{"compound": "Cd₂TeS", "space_group": "I-42d", "method": "r²SCAN+rVV10", "remark": "without LO-TO splitting", "highest-frequency Γ mode without LO–TO splitting [cm⁻¹]": 274}
{"compound": "Ca₆HfSe₂S₆", "space_group": "Fm-3m", "method": "PBEsol", "remark": "without LO-TO splitting", "highest-frequency Γ mode without LO–TO splitting [cm⁻¹]": 300}
{"compound": "Ga₅AlP₄Sb₂", "space_group": "Pmm2", "method": "PBEsol", "remark": "without LO-TO splitting", "highest-frequency Γ mode without LO–TO splitting [cm⁻¹]": 409}
{"compound": "SrCuCoF6", "space_group": "C2", "method": "r²SCAN+U", "remark": "without LO-TO splitting", "highest-frequency Γ mode without LO–TO splitting [cm⁻¹]": 465}
{"compound": "KLa₅Ti₅O₁₈", "space_group": "R3", "method": "PBEsol", "remark": "without LO-TO splitting", "highest-frequency Γ mode without LO–TO splitting [cm⁻¹]": 797}
{"compound": "Mo3Rh2Co", "space_group": "P-6m2", "method": "r2SCAN", "remark": "without LO-TO splitting", "highest-frequency Γ mode without LO–TO splitting [cm⁻¹]": 220}
{"compound": "Zr₂Ge", "space_group": "P-62m", "method": "r2SCAN", "remark": "without LO-TO splitting", "highest-frequency Γ mode without LO–TO splitting [cm⁻¹]": 276}
{"compound": "Ti5WIn2", "space_group": "I4/mmm", "method": "HSE06", "remark": "without LO-TO splitting", "highest-frequency Γ mode without LO–TO splitting [cm⁻¹]": 268}